PBEsol on HSE06 bands + SOC gives 4H-carborundum (uniaxially strained by +0.8% along [11-20]) an electron mobility averaged over all directions at room temperature of 1160 cm² V⁻¹ s⁻¹, an electron mobility along the stress direction at room temperature of 1572 cm² V⁻¹ s⁻¹, a μ_n (⊥ stress, avg., 300 K) of 953.6 cm² V⁻¹ s⁻¹, a p-type carrier mobility at room temperature (orientational average) of 212.4 cm² V⁻¹ s⁻¹, a hole mobility along the stress direction at room temperature of 130.7 cm² V⁻¹ s⁻¹ and an average hole mobility perpendicular to the stress at room temperature of 253.2 cm² V⁻¹ s⁻¹. Experiment gives SiC (4H, P63mc) an electron mobility of 1000 cm²/(V s) (298 K, undoped). Experiment gives unstrained SiC (4H, P63mc) a hole mobility of 115 cm²/(V s) (298 K).